Calculated properties

NbO6TiY in P-31c by r2SCAN meta-GGA → CBM effective mass 4.80 m0
monoclinic zirconium oxide, Hf_Zr-O_i associate by r2SCAN meta-GGA → metastable charge-state transition level (+/2+) referenced to the VBM 0.16 eV, metastable charge-state transition level (0/+) referenced to the VBM 0.34 eV, metastable charge-state transition level (−/0) referenced to the VBM 1.97 eV, metastable charge-state transition level (2−/−) referenced to the VBM 1.32 eV
C4H12ORe in C2/c by r2SCAN+rVV10 shifted to the HSE06 gap → refractive index at 589 nm nearly normal to the bc plane 1.79, n (λ = 589 nm, E at 6° to c) 1.80, n (E ∥ b, λ = 589 nm) 1.83
Nb3Ga on ZnS(110) by r2SCAN with HSE06 band edges (remark: this method failed its lab check) → electron Schottky barrier 1.43 eV, hole Schottky barrier 1.93 eV
Cd4Hg4S5Te3 in Pm, As_Te (site 1 of 3), substituted fraction x = 1/6 by r2SCAN meta-GGA → a-axis lattice constant 7.453 Å, lattice parameter b 4.304 Å, c-axis lattice parameter 14.49 Å, average distance from the impurity site to the 4 nearest atoms 2.581 Å, ΔV/V (per-atom volumes) -1.804 %
F6NiRu in R-3 by r2SCAN+U → E(VB) − E(VB−1) in the spin channel of the valence-band maximum 0.58 eV
tritin octafluoride in P2_1/c, S_F, 4e site (0.31, 0.04, 0.14) by HSE06 hybrid DFT (remark: further charges may be stable) → charge-state transition level (2+/3+) referenced to the VBM 0.35 eV, charge-state transition level (2+/3+) under the CBM 4.15 eV, charge-state transition level (+/2+) referenced to the VBM 0.81 eV, charge-state transition level (+/2+) under the CBM 3.69 eV, charge-state transition level (−/+) referenced to the VBM 1.67 eV, charge-state transition level (−/+) under the CBM 2.83 eV
AsLa4PtTe2 in P2/m by r2SCAN+rVV10 → (ρλ)_max (worst transport axis) 45.2 ×10⁻¹⁶ Ω m²
Ag4Zr in I4/m, (110)-oriented surface, t_film = 4.6 Å by HSE06 hybrid DFT → mean density of states in a window of roughly ±0.2 eV centred on EF 0.521 states/eV per atom
Ag5La4Sr in P4/mmm by r2SCAN meta-GGA → La 5d electron count per atom (filled states) 2.3, centre of gravity of the occupied La 5d states with respect to the Fermi energy -1.71 eV, La 4f electron count per atom (filled states) 0.1, centre of gravity of the occupied La 4f states with respect to the Fermi energy -1.53 eV, Ag 4d electron count per atom (filled states) 9.8, centre of gravity of the occupied Ag 4d states with respect to the Fermi energy -5.02 eV
Br6LiRb2Ru in C2/m by r2SCAN+rVV10 shifted to the HSE06 gap → calculated onset–gap separation (E_onset − E_gap) 0.12 eV, photon energy hν at the 10 per micron onset of direct absorption 3.49 eV, optical absorption coefficient for vertical transitions at a wavelength of 589 nm 3.0 per μm, photovoltaic efficiency limit of a 0.5 μm film from direct optical transitions 13.0 %
ordered Ta0.5Nb0.5Mn in P4/mmm, using the HfNbMn2 cell parameters by r2SCAN meta-GGA (remark: doubtful) → average Fermi velocity 5.001 10⁵ m/s
Co8NiAg in P3m1, +2% biaxial strain in the (11-20) plane by GGA-PBEsol → a-axis lattice constant 2.539 Å, c-axis lattice parameter 20.68 Å, density 9.341 g/cm^3, avg. NN distance rNN 2.435 Å, minimum distance from Ni to its nearest neighbors 2.475 Å, maximum first-shell Ni–neighbour separation r_max 2.539 Å
defect chalcopyrite Al2CdTe4 by HSEsol → heat of formation -0.6 eV per atom
Hf4NiPt3 in Pmm2 by r2SCAN meta-GGA → volume per atom 18 A^3/atom
Co2Sb2Y in I4/mmm by PET-OMat-S (machine-learned potential) → shear modulus (VRH average) 34.00 GPa, Hill Young's modulus EH 91.45 GPa, elastic modulus C11 144.8 GPa, elastic modulus C12 79.13 GPa, elastic modulus C13 66.92 GPa, elastic modulus C33 169.4 GPa